KLiPO3F·H2O (P21/c)
functional: DFT-r2SCAN
gap slope with pressure: 140 meV/GPa
calculated gap slope with log volume: -4.69 eV
calculated least direct gap slope with log volume: -4.76 eV
hydrostatic bulk modulus: 33.4 GPa

monoclinic silver tetrachloroaurate (C2/c)
functional: r²SCAN+rVV10 shifted to the HSE06 gap
refractive index at 589 nm (along b): 2.16
refractive index at 589 nm (at 51° from a): 2.38
refractive index at 589 nm (at 24° from c): 2.80